TiHfGa6 (P4/mmm) was studied in r2SCAN, where its unit cell volume equals 128.8 Å³ and its number of formula units Z equals 1.